First-principles data

r2SCAN gives the (111) surface plane of Ba1 Pd2 Zn2 (Fddd, orthorhombic) (remark: on (111), S next to Ba and Pd, H to Pd) an energy of dissociatively adsorbed H$_{2}$S with adjacent fragments, using the r²SCAN functional of -1.67 eV.